Computed values

Sr3P14 (P2_1/c, #14), V_Sr, Wyckoff site 4e at 0.2, 0.16, 0.39, growth conditions giving the lowest defect formation energy by r²SCAN with HSE06 band edges (remark: further charges may be stable) -> defect formation energy of the +2 charge state for EF at the valence band edge 1.12 eV, defect formation energy of the +1 charge state for EF at the valence band edge 2.10 eV, defect formation energy of the 0 charge state for EF at the valence band edge 2.13 eV, defect formation energy of the -2 charge state for EF at the valence band edge 4.20 eV
CaCo4As2, (100)-oriented film, approximately 14 Å thick, indexed in the unit cell of the ordered structure by PBEsol -> density of states within about 0.2 eV of the Fermi energy 1.051 states/eV per atom, spin polarization ratio near the Fermi energy -11.09 %, max. atomic spin moment ms 1.359 μ_B
HfSb (P6_3/mmc, #194) by r²SCAN -> D(EF) with spin-orbit interaction 0.50 per eV per atom
Pb3HfTi2O9 (P4mm, #99) by HSE06 -> mass density 8.467 g cm⁻³, avg. NN distance rNN 2.017 Å, lattice constant a 3.909 Å, mean distance d_avg of the 5 nearest atoms from the Hf site 2.020 Å
ZrPdGa (P-6m2, #187) by r²SCAN -> optical dielectric constant (real part, 633 nm) 3.5, dielectric loss factor ε″ at 633 nm wavelength 14
Bi3Te2S (P-3m1, #164) by r²SCAN+rVV10 -> bismuth 6s density of states at the Fermi energy per eV per bismuth atom 0.004, bismuth 6p density of states at the Fermi energy per eV per bismuth atom 0.047, tellurium 5s density of states at the Fermi energy per eV per tellurium atom 0.006, tellurium 5p density of states at the Fermi energy per eV per tellurium atom 0.011, sulfur 3p density of states at the Fermi energy per eV per sulfur atom 0.005
Ti2Ga3 (P4/m), (110) surface, 17.6 Å film by PBEsol -> E_vac − EF 3.82 eV
CdCoIO6 (P312) by r²SCAN -> O 2p orbital occupancy per atom 4.9, normalized first moment of the occupied O 2p projected density of states about the VBM -3.65 eV
AuGaBr5 (C2/c, #15) by r²SCAN+rVV10 -> principal EFG component Vzz at the Ga site 7.66 ×10²¹ V/m², gallium electric field gradient (EFG) asymmetry parameter 0.94, Ga NQCC (absolute value) 31.7 MHz, highest nuclear quadrupole resonance frequency of gallium 18.0 MHz
Sc3TeS (P2_1/m, #11), V_S⁰, under sulfur-rich conditions by r²SCAN -> formation energy 4.95 eV
Lu2AsTe (P-3m1) by r²SCAN+SOC (remark: doubtful: it includes the strain energy of another functional's geometry) -> E_f -1.50 eV atom⁻¹
La2NiAu3 (Pmm2, #25) by r²SCAN -> lightness (L*) 75, a* (CIELAB colour) 3, CIELAB b* -1, C* 3
NaBaP (P-62m) by HSE06 with spin–orbit coupling -> intrinsic electron or hole concentration at 900 K 3.2e+15 cm^-3
Sc2Te3 (scandium(III) telluride) (P2_1/m, #11), electrons as charge carriers by HSE06 with spin–orbit coupling -> absolute Seebeck coefficient S(T = 900 K) at doping level N = 1e+18 cm⁻³ 25 μV K⁻¹, absolute Seebeck coefficient S(T = 900 K) at doping level N = 1e+19 cm⁻³ -346 μV K⁻¹, absolute Seebeck coefficient S(T = 900 K) at doping level N = 1e+20 cm⁻³ -311 μV K⁻¹, absolute Seebeck coefficient S(T = 900 K) at doping level N = 1e+21 cm⁻³ -123 μV K⁻¹
NaTlO2 (R-3m, #166), hole-type charge carriers by HSE06 with spin–orbit coupling -> absolute Seebeck coefficient S(T = 600 K) at doping level N = 1e+18 cm⁻³ 848 μV K⁻¹, absolute Seebeck coefficient S(T = 600 K) at doping level N = 1e+19 cm⁻³ 650 μV K⁻¹, absolute Seebeck coefficient S(T = 600 K) at doping level N = 1e+20 cm⁻³ 454 μV K⁻¹, absolute Seebeck coefficient S(T = 600 K) at doping level N = 1e+21 cm⁻³ 269 μV K⁻¹
Rb3Fe2Cl9 (P-3m1, #164) by r²SCAN+U+rVV10 -> bulk modulus K 25 GPa